First-principles data

| crystal | symmetry | system | method | remark | γ$_{surf}$ [J/m²] |
|---|---|---|---|---|---|
| MnBe2Si | I-4m2 | (101) surface | r²SCAN | - | 2.35 |
| Al$_{2}$SnCl$_{8}$ (tin(II) tetrachloroaluminate) | C2/c | (30$\bar{1}$) facet | r2SCAN+rVV10 | - | 0.14 |
| La$_{3}$IrGe$_{2}$ (lanthanum iridium germanide) | Pnma | (201) facet | GGA-PBEsol | - | 0.95 |
| Ni2SiO4 | Fd-3m | (100) surface | r2SCAN+U | may be polar | 2.41 |
| CuAu I(001) surface | - | outermost layer half a plane of Au, subsurface Cu | r²SCAN | - | 1.43 |
| O9 P2 Sb2 Tl2(011) surface | P2$_{1}$/c | - | r²SCAN | perhaps lowered by a distortion | 0.20 |
| Ba$_{2}$HfSnO$_{6}$ (barium hafnium tin oxide) | Fm$\bar{3}$m | (311) facet, outermost layer half a plane of Sn, subsurface BaO$_{3}$ | r²SCAN | - | 1.60 |
| Cd$_{2}$Nb$_{2}$O$_{7}$ (cadmium pyroniobate) | Fd$\bar{3}$m | (110) facet | r²SCAN | - | 1.42 |
| Sc$_{6}$GaS$_{4}$ (scandium gallium sulfide) | Cmcm | (130) facet | r2SCAN+rVV10 | - | 1.03 |
| NaBa$_{2}$IrO$_{6}$ (sodium barium iridium oxide) | Fm$\bar{3}$m | (111) facet | r²SCAN | - | 0.75 |
| Heusler Pd2HfSn | Fm-3m | (110) surface, ending in Pd2HfSn over Pd2HfSn | r²SCAN | - | 1.38 |
| Tc-Be compound TcBe$_{3}$ | Pm$\bar{3}$m | (211) facet | r²SCAN | - | 2.57 |